DFT results

1. ZnReF$_6$ [P4/m]: DFT-r2SCAN unit cell volume 119.2 Å³, number of atoms in the cell 8, volume per atom 14.90 Å³
2. PdIn$_2$ [Fm$\bar{3}$m]: DFT-r2SCAN unit cell volume 261.5 Å³, number of formula units Z 4, volume per atom 21.79 Å³